## Ba2 F8 Ru1 in #12
DFT-r2SCAN results
electron DOS mass mde: 36 m_e
effective conduction band density of states (300 K): 5.5e+21 cm^-3
energy distance to the next-lowest conduction band with the same spin orientation: 0.01 eV
density-of-states mass md* for holes: 25 m_e
effective valence band density of states (300 K): 3.1e+21 cm^-3
splitting between the top valence band and the next same-spin band: 0.72 eV

## Cs1 N4 Rb1 V2 in #216, (001) plane strained biaxially by -1.2%
DFT-HSE06 results
calculated bandgap energy: 1.28 eV

## In1 Na1 O12 P3 Ta1 in #161
DFT-r2SCAN results
volume per atom: 13.7 Å^3/atom

## Al3 Au1 Ba1 in #63
DFT-r2SCAN results
rigidity modulus: 36.2 GPa
Young's modulus E: 91.6 GPa
Poisson's ratio σ: 0.27
theoretical density: 6.03 g/cm^3
bulk modulus: 65.1 GPa
universal anisotropy: 0.94

## wurtzite AlN in #186, N_Al
DD-RSH-CAM results
zero-phonon line for electron capture in charge state 0: 3.24 eV
relaxation energy for electron capture in charge state 0: 2.82 eV
mean phonon energy Eph for capture of an electron by the 0 charge state: 35 meV
lower-bound estimate of the Huang–Rhys parameter S for electron trapping in charge state 0: 81.2
classical energy barrier to non-radiative electron capture by the defect in charge state 0: 0.02 eV

## GeAs2Se4 in R-3m, electrons
r²SCAN with spin–orbit coupling results
remark: The undoped crystal's own electrons and holes change the coefficient by 10 μV/K or more up to 10¹⁸ per cm³ at 600 K and up to 10¹⁹ at 900 K, and the second set's often at heavier doping and lower temperature too. Those values hang on the gap, and on giving electrons and holes the same relaxation time. r2SCAN usually makes a gap too narrow. HSE06 gives these bands a gap of 0.75 eV
(PF/τ)_max (300 K): 21 ×10¹⁰ W/(m K² s)
(PF/τ)_max (600 K): 67 ×10¹⁰ W/(m K² s)

## KTP-type KGa(PO4)F
DFT-r2SCAN results
ΔE_hull: 0.0 meV per atom
E_coh per atom: 4.97 eV/atom
theoretical density: 3.53 g/cm^3

## Hg1 In1 Pu1 Sb1 in #47
r²SCAN+rVV10 results
mean Bader charge on plutonium atoms: 1.23 e
mean Bader charge on mercury atoms: -0.56 e
mean Bader charge on indium atoms: 0.08 e
mean Bader charge on antimony atoms: -0.75 e

## petedunnite (CaZnSi2O6)
DFT-r2SCAN results
total magnetic moment per atom: 0.00 μ_B/atom

## Al1 Ir1 Ti6 in #38
DFT-r2SCAN results
worst-axis resistivity scaling figure of merit ρ0 × λ: 63.1 ×10⁻¹⁶ Ω m²

## ScSbO3 in R3m, (10-10) surface
DFT-r2SCAN results
specific surface energy: 0.88 J/m^2

## Rb2ThI2Cl4 in I4/mmm
r²SCAN shifted to the HSE06 gap with spin–orbit coupling results
static index of refraction (electronic only): 1.78
ε∞: 3.17
refractive index at a wavelength of 589 nm: 1.82
static electronic birefringence: 0.060
589 nm birefringence: 0.073
Abbe value: 28